Calculated properties

| Compound | Space group | Theory | Remark | Result |
|---|---|---|---|---|
| Nb$_{3}$CrAl$_{2}$B$_{2}$ | P3m1 | MS0 | - | cell volume (8 atoms) 113.8 Å³ |
| CuZnAs | P6$_{3}$mc | HSE06 | - | cell volume (6 atoms) 108.9 Å³ |
| VNb$_{2}$N$_{3}$ | P-6m2 | SevenNet-0 (machine-learned potential) | - | cell volume 63.49 Å³; number of atoms in the cell 6; volume per atom 10.58 Å³ |
| CsAlH4 | Pnma | PBE | doubtful | cell volume 481.2 Å³; number of atoms in the cell 24 |